First-principles data

Calculations on Fe0.52Co0.3Hf0.18 glass with r²SCAN (remark: a learned potential made the glass) yield a phonon entropy S_ph (T = 300 K) of 3.88 k_B per atom and a ZPE of 33.5 meV atom⁻¹.

Calculations on the hafnium molybdenum oxide Hf2MoO6 [#2] with r2SCAN+U yield a heat capacity at 50 K and constant volume of 20.7 J/(mol K), a heat capacity at 100 K and constant volume of 61.2 J/(mol K), a heat capacity at 200 K and constant volume of 129.6 J/(mol K), a heat capacity at 298 K and constant volume of 168.3 J/(mol K), a heat capacity at 600 K and constant volume of 207.0 J/(mol K) and a heat capacity at 1000 K and constant volume of 217.8 J/(mol K).

With r2SCAN, harmonic, at constant volume, we obtain for the molybdenum gallium germanide MoGaGe [#153] (at: A) a harmonic phonon specific heat C_ph at 298 K using the r2SCAN functional of 69.9 J/(mol K).

With PBEsol+DMFT, we obtain for a film with its surfaces parallel to the (0001) planes of intermetallic Ti4Al3 (slab thickness of about 11 Å) a Sommerfeld parameter γ of 22.015 mJ/(mol K²).

Calculations on the tungsten titanium sulfide WTiS4 [#187] with PBEsol+DMFT yield a Sommerfeld parameter γ of 3.228 mJ/(mol K²).

With r2SCAN+rVV10, we obtain for amorphous Si0.51B0.27Na0.22Ox (remark: a learned potential made the glass) a phonon entropy S_ph (T = 300 K) of 1.90 k_B per atom and a ZPE of 104 meV atom⁻¹.

With r²SCAN, we obtain for intermetallic Ti5Ru6Sn [#71] a distance to the convex hull of 8 meV atom⁻¹, an E_coh of 6.14 eV/atom, a DOS at the Fermi level of 0.12 per eV per atom, a bare Sommerfeld coefficient of 3.4 mJ/(mol K²), a crystallographic density D_x of 9.05 g/cc and a SOC-corrected formation energy of -0.765 eV/atom.

Calculations on an isolated sheet of VS2 (vanadium(IV) sulfide) [#64] (4L) with PBEsol+DMFT yield a Sommerfeld parameter γ of 11.205 mJ/(mol K²).

With r²SCAN, we obtain for intermetallic La6Ag5In [#65] a distance to the convex hull of 13 meV atom⁻¹, an E_coh of 3.68 eV/atom, a DOS at the Fermi level of 0.79 per eV per atom, a bare Sommerfeld coefficient of 22.3 mJ/(mol K²) and a crystallographic density D_x of 7.27 g/cc.

With r2SCAN+U, we obtain for the magnesium tungsten fluoride MgWF6 [#148] a vib. entropy (50 K) of 17.6 J/(mol K), a vib. entropy (100 K) of 58.4 J/(mol K), a vib. entropy (200 K) of 136.0 J/(mol K), a vib. entropy (298 K) of 197.6 J/(mol K), a vib. entropy (600 K) of 324.0 J/(mol K) and a vib. entropy (1000 K) of 422.4 J/(mol K).

With a learned potential, harmonic, at constant volume, on a structure that the potential relaxed and DFT didn't, we obtain for Ag (metallic silver) [#20] a MLIP harmonic C_V(298 K) of 24.3 J/(mol K). As measured, Ag (Fm-3m) has a heat capacity of 25.2 J/(mol K) (298 K).

Calculations on the zirconium hafnium nickel silicide ZrHfNiSi3 [#38] with PBEsol+DMFT yield a Sommerfeld parameter γ of 8.598 mJ/(mol K²).

Calculations on intermetallic RuPtAl2 [#63] with PBEsol+DMFT yield a Sommerfeld parameter γ of 2.808 mJ/(mol K²).

With r²SCAN, we obtain for the gold cobalt oxide AuCoO2 [#166] a S at 298.15 K of 75.16 J/(mol K).

With r2SCAN+rVV10, we obtain for Cu2MnSiTe4 [#121] a heat capacity at 50 K and constant volume of 79.2 J/(mol K), a heat capacity at 100 K and constant volume of 138.4 J/(mol K), a heat capacity at 200 K and constant volume of 177.6 J/(mol K), a heat capacity at 298 K and constant volume of 188.8 J/(mol K), a heat capacity at 600 K and constant volume of 196.8 J/(mol K) and a heat capacity at 1000 K and constant volume of 198.4 J/(mol K).

With r2SCAN+DMFT at 600 K with a fixed double counting, we obtain for intermetallic LaMg2Ni [#63] a smaller of the magnetic-ion shares of the valence and conduction band edge states in DMFT, taken as 0 when no gap exists or a wide band sets it of 0.00 % and an electronic heat capacity coefficient by DMFT of 5.92 mJ/(mol K²).

Calculations on the yttrium magnesium ruthenium silicide Y2MgRu5Si2 [#127] with r²SCAN yield a distance to the convex hull of 71 meV atom⁻¹, an E_coh of 5.61 eV/atom, a DOS at the Fermi level of 0.82 per eV per atom, a bare Sommerfeld coefficient of 19.2 mJ/(mol K²) and a crystallographic density D_x of 7.81 g/cc.

Calculations on intermetallic Y2ZnGa3 [#69] with r²SCAN yield a distance to the convex hull of 25 meV atom⁻¹, an E_coh of 3.74 eV/atom, a DOS at the Fermi level of 0.49 per eV per atom, a bare Sommerfeld coefficient of 6.90 mJ/(mol K²) and a crystallographic density D_x of 6.20 g/cc.

Calculations on the calcium aluminum germanide Ca3Al2Ge3 [#62] with r²SCAN yield a distance to the convex hull of 0.0 meV atom⁻¹, an E_coh of 3.76 eV/atom, a DOS at the Fermi level of 0.03 per eV per atom, a bare Sommerfeld coefficient of 0.64 mJ/(mol K²) and a crystallographic density D_x of 3.57 g/cc.

Calculations on Na5Zr2F13 [C2/m] with r²SCAN yield a vib. entropy (50 K) of 40 J/(mol K), a vib. entropy (100 K) of 142 J/(mol K), a vib. entropy (200 K) of 348 J/(mol K), a vib. entropy (298 K) of 510 J/(mol K), a vib. entropy (600 K) of 830 J/(mol K) and a vib. entropy (1000 K) of 1078 J/(mol K).

Calculations on intermetallic YSc4Mg2 [#65] with r²SCAN yield a distance to the convex hull of 102 meV atom⁻¹, an E_coh of 3.32 eV/atom, a DOS at the Fermi level of 0.84 per eV per atom, a bare Sommerfeld coefficient of 13.93 mJ/(mol K²) and a crystallographic density D_x of 2.93 g/cc.

Calculations on intermetallic HfPd2Al [#139] with PBEsol+DMFT yield a Sommerfeld parameter γ of 5.220 mJ/(mol K²).

Calculations on the titanium gallium silicide Ti4GaSi7 [#119] with r²SCAN yield a distance to the convex hull of 0.0 meV atom⁻¹, an E_coh of 5.07 eV/atom, a DOS at the Fermi level of 0.26 per eV per atom, a bare Sommerfeld coefficient of 7.3 mJ/(mol K²) and a crystallographic density D_x of 4.41 g/cc.

Calculations on B2 GdCd with r²SCAN yield a distance to the convex hull of 0.0 meV atom⁻¹, an E_coh of 2.91 eV/atom, a DOS at the Fermi level of 0.57 per eV per atom, a bare Sommerfeld coefficient of 2.70 mJ/(mol K²) and a crystallographic density D_x of 8.44 g/cc.

Calculations on the titanium ruthenium phosphide TiRu2P2 [#139] with PBEsol+DMFT yield a Sommerfeld parameter γ of 7.245 mJ/(mol K²).

Calculations on the rubidium magnesium fluoride Rb4MgF6 [#167] with r²SCAN yield a heat capacity at 50 K and constant volume of 82 J/(mol K), a heat capacity at 100 K and constant volume of 161 J/(mol K), a heat capacity at 200 K and constant volume of 230 J/(mol K), a heat capacity at 298 K and constant volume of 252 J/(mol K), a heat capacity at 600 K and constant volume of 268 J/(mol K) and a heat capacity at 1000 K and constant volume of 272 J/(mol K).

With r²SCAN, we obtain for intermetallic YFe2Co2 [#139] a distance to the convex hull of 137 meV atom⁻¹, an E_coh of 4.62 eV/atom, a DOS at the Fermi level of 0.56 per eV per atom, a bare Sommerfeld coefficient of 6.55 mJ/(mol K²) and a crystallographic density D_x of 7.00 g/cc.

Calculations on BaPdBi3 [Pmn21] with r2SCAN+rVV10 yield a distance to the convex hull of 64 meV atom⁻¹, an E_coh of 3.42 eV/atom, a DOS at the Fermi level of 0.50 per eV per atom, a bare Sommerfeld coefficient of 5.90 mJ/(mol K²), a crystallographic density D_x of 9.42 g/cc and a SOC-corrected formation energy of -0.549 eV/atom.

Calculations on Fe9Al13Ge2 [P2/m] with PBEsol+DMFT at 600 K with a fixed double counting yield a smaller of the magnetic-ion shares of the valence and conduction band edge states in DMFT, taken as 0 when no gap exists or a wide band sets it of 0.00 % and an electronic heat capacity coefficient by DMFT of 14 mJ/(mol K²).

With r²SCAN, we obtain for the lanthanum germanide La3Ge [#62] a distance to the convex hull of 21 meV atom⁻¹, an E_coh of 4.48 eV/atom, a DOS at the Fermi level of 0.58 per eV per atom, a bare Sommerfeld coefficient of 5.48 mJ/(mol K²) and a crystallographic density D_x of 6.07 g/cc.

With PBEsol+DMFT, we obtain for TaVSi6C8 [Pm] (-3% uniaxial strain along [100]) a Sommerfeld parameter γ of 22.42 mJ/(mol K²).

Calculations on Ti4Ta4W3 [C2/m] with PBEsol+DMFT yield a Sommerfeld parameter γ of 27.67 mJ/(mol K²).